First-principles data

[r2SCAN meta-GGA] Rh3Cr [Pm-3m, cubic], biaxial ε∥ = -1%, (001) plane: net magnetic moment μ = 0.43 μ_B/atom
[r2SCAN meta-GGA] NiFe2 [Pnma, orthorhombic]: net magnetic moment μ = 2.11 μ_B/atom
[r2SCAN+U] VTaSr2O6 [I4/m, tetragonal]: net magnetic moment μ = 0.00 μ_B/atom
[DFT (PBEsol)] IrFe6V [P4/mmm, tetragonal] (remark: doubtful): net magnetic moment μ = 1.62 μ_B/atom
[DFT (PBEsol)] TiCo3, (0001) film, about 8 Å thick, with Mn for the outermost Ti: net magnetic moment μ = 1.01 μ_B/atom
[r2SCAN+U+rVV10] WFr2OCl5 [I4mm, tetragonal]: net magnetic moment μ = 0.00 μ_B/atom
[r2SCAN meta-GGA] PdMgGd [P-62m, hexagonal]: net magnetic moment μ = 2.54 μ_B/atom
[r2SCAN meta-GGA] ScCuNaCl6 [C2, monoclinic]: net magnetic moment μ = 0.00 μ_B/atom